## hexagonal Ba3Sc2TeO9 (P63mc, No. 186)
r²SCAN results
conventional cell volume: 438.6 Å³
number of atoms in the cell: 30
volume per atom: 14.62 Å³

## CdAl2SnO6 (P-6m2)
MACE-MPA-0 (machine-learned potential) results
conventional cell volume: 127.7 Å³
number of atoms in the cell: 10
volume per atom: 12.77 Å³

## half-Heusler MgPtSb
LDA results
conventional cell volume: 240.5 Å³
number of atoms in the cell: 12

## tetragonal Sm3Y2Pt2Pb (I-42m, No. 121)
r²SCAN results
conventional cell volume (Z = 4): 860.2 Å³

## cubic Ta4InTe4Se4 (F-43m, No. 216)
GGA-PBEsol results
conventional cell volume: 1329 Å³
number of formula units Z: 4

## Ti3Co2NiSi3 (Amm2)
GGA-PBE results
conventional cell volume: 234.9 Å³
number of formula units Z: 2

## orthorhombic germanium disulphide (Fdd2, No. 43)
SCAN results
conventional cell volume (Z = 24): 1897 Å³
volume per atom: 26.35 Å³

## rhombohedral Zr2CN (R-3m, No. 166)
GGA-PBEsol results
conventional cell volume (hexagonal axes, 12 atoms): 147.4 Å³

## monoclinic MgZn3Hg2S2Se4 (Cm, No. 8)
PET-OMAD-S (machine-learned potential) results
conventional cell volume (24 atoms): 570.3 Å³
volume per atom: 23.76 Å³

## tetragonal LaNi2SnGe (I4mm, No. 107)
GGA-PBE results
conventional cell volume (10 atoms): 193.9 Å³

## hcp Ag (P63/mmc)
LDA results
conventional cell volume: 32.64 Å³
number of atoms in the cell: 2

## Co2ZrSi (Fm-3m)
r²SCAN results
conventional cell volume: 211.7 Å³
number of formula units Z: 4

## orthorhombic Ta2WB4 (Immm, No. 71)
HISS results
conventional cell volume (14 atoms): 139.3 Å³

## orthorhombic palladium diselenide (Pbca, No. 61)
vdW-DF-cx results
conventional cell volume (Z = 4): 242.8 Å³
volume per atom: 20.24 Å³

## trigonal Ga2PAs (P3m1, No. 156)
SevenNet-l3i5 (machine-learned potential) results
conventional cell volume: 88.60 Å³
number of formula units Z: 1

## cubic Sn3SiC4 (P-43m, No. 215)
GGA-PBEsol results
conventional cell volume: 114.4 Å³
number of formula units Z: 1
volume per atom: 14.31 Å³

## monoclinic Cu2Al2SeS3 (C2, No. 5)
r²SCAN results
conventional cell volume (16 atoms): 305.9 Å³

## orthorhombic Cs2MgS2 (Ibam, No. 72)
HSE06 results
conventional cell volume: 677.4 Å³
number of formula units Z: 4

## tetragonal ThNpF9 (P422, No. 89)
r²SCAN results
conventional cell volume (11 atoms): 137.5 Å³
volume per atom: 12.50 Å³

## spinel CuRh2S4 (Fd-3m, No. 227)
rev-vdW-DF2 results
conventional cell volume (56 atoms): 947.0 Å³

## monoclinic ZnCdSSe (Cm, No. 8)
Stillinger-Weber (force field) results
conventional cell volume: 380.5 Å³
number of formula units Z: 4

## HfWN2 (P-6m2)
GGA-PBE results
conventional cell volume (Z = 1): 43.82 Å³

## cubic Rh7Pt (Fm-3m, No. 225)
GGA-PBEsol results
conventional cell volume (Z = 4): 438.0 Å³
volume per atom: 13.69 Å³

## alpha-elemental tin (Fd-3m, No. 227)
r²SCAN results
conventional cell volume (8 atoms): 283.0 Å³

## tetragonal Ba(OH)Br·2H2O (P4/nmm, No. 129)
r2SCAN+rVV10 results
conventional cell volume: 239.4 Å³
number of formula units Z: 2

## tetragonal Hf2IrPtCu2Al2 (P-4m2, No. 115)
optB88-vdW results
conventional cell volume (Z = 1): 125.8 Å³

## rhombohedral KH3Cl4 (R3m, No. 160)
r2SCAN+rVV10 results
conventional cell volume (hexagonal axes, 24 atoms): 575.3 Å³

## monoclinic Fe2SeS3 (Pc, No. 7)
r2SCAN+rVV10 results
conventional cell volume: 169.2 Å³
number of atoms in the cell: 12

## tetragonal SrCaPb2S4 (P4/nmm, No. 129)
r²SCAN results
conventional cell volume: 418.1 Å³
number of formula units Z: 2

## pyrochlore Lu2Ge2O7 (Fd-3m)
HSE06 results
conventional cell volume (88 atoms): 946.0 Å³

## SnPbSi4Ge6 (Pm)
PET-OMat-S (machine-learned potential) results
conventional cell volume: 297.7 Å³
number of formula units Z: 1

## tetragonal Na2NiFeO4 (I-4, No. 82)
r2SCAN+U results
conventional cell volume: 209.4 Å³
number of atoms in the cell: 16